Calculated properties

rock-salt silver chloride was studied in r2SCAN, where its unit-cell volume (8 atoms) equals 170.5 Å³.
Ga3CaSi (space group #107) was studied in PBE, where its volume of the unit cell (Z = 2) equals 204.1 Å³ and its volume per atom equals 20.41 Å³.
LiCH3S3 (space group #33) was studied in r2SCAN+D3(BJ), where its unit-cell volume equals 576.2 Å³, its number of formula units Z equals 4 and its volume per atom equals 18.01 Å³.
TiMoZrS3Se3 (space group R3) was studied in rev-vdW-DF2, where its conventional cell volume (hexagonal axes, 27 atoms) equals 554.5 Å³.
Within r2SCAN, In3Cu4Zr4Ge (space group #215) is found to have a cell volume V of 230.9 Å³, a number of atoms in the cell of 12 and a volume per atom of 19.24 Å³.
W3Pt (space group Pm-3m) was studied in MACE-MPA-0 (machine-learned potential), where its conventional cell volume (4 atoms) equals 62.90 Å³.
ZnMgO2 (space group #123) was studied in MACE-MPA-0+D3(BJ) (machine-learned potential), where its unit-cell volume equals 38.72 Å³ and its number of atoms in the cell equals 4.
Within PBEsol0+SOC, Ga2In3AsSb4 (space group #160) is found to have a unit cell volume (hexagonal axes) of 903.1 Å³ and a number of formula units Z of 3.
VPbCsBr6 (space group #5) was studied in r2SCAN+U+rVV10, where its unit cell volume (Z = 2) equals 709.4 Å³ and its volume per atom equals 39.41 Å³.
Within r2SCAN+rVV10, RhCsTe2 (space group #194) is found to have a unit-cell volume (Z = 2) of 242.8 Å³.
Within MACE-MPA-0 (machine-learned potential), Ti7Sn (space group I4/mmm) is found to have a cell volume (16 atoms) of 282.2 Å³.
TaZr (space group #164) was studied in PBE+D3(BJ)-ATM+SOC, where its unit-cell volume (4 atoms) equals 80.01 Å³.
lanthanum oxysulfate (La2O2(SO4)) (space group #121) was studied in r2SCAN+D4, where its volume of the conventional unit cell equals 265.5 Å³, its number of formula units Z equals 2 and its volume per atom equals 14.75 Å³.
Na2CsBS3 (space group #59) was studied in r2SCAN+rVV10, where its volume of the conventional unit cell (14 atoms) equals 342.9 Å³.
hexagonal lanthanum chloride was studied in PW91, where its cell volume V (8 atoms) equals 212.9 Å³.
Within r2SCAN, InPt2Y (space group #194) is found to have a conventional cell volume (8 atoms) of 161.4 Å³.
Al4NPAs2 (space group #8) was studied in PBEsol, where its volume of the unit cell (16 atoms) equals 296.1 Å³.
Within SevenNet-0+D3(BJ) (machine-learned potential), TiCl4 (space group P2/c) is found to have a conventional cell volume of 242.7 Å³ and a number of formula units Z of 2.
Within PBE+U, GeSnO4 (space group #216) is found to have a cell volume V of 605.0 Å³ and a number of atoms in the cell of 24.
Within r2SCAN, CsAgF3 (space group I4/mcm) is found to have a unit cell volume (20 atoms) of 357.4 Å³.
Within HSE06, cobalt triantimonide (CoSb3) (space group #204) is found to have a unit cell volume (Z = 8) of 726.8 Å³ and a volume per atom of 22.71 Å³.
VAgCs2S4 (space group #70) was studied in BLYP, where its volume of the conventional unit cell (Z = 8) equals 2295 Å³ and its volume per atom equals 35.86 Å³.
Within r2SCAN, GaVO4 (space group Cmcm) is found to have a volume of the conventional unit cell of 276.6 Å³ and a number of atoms in the cell of 24.
RbSbO2 (space group #15) was studied in MACE-MPA-0 (machine-learned potential), where its volume of the unit cell (16 atoms) equals 356.1 Å³.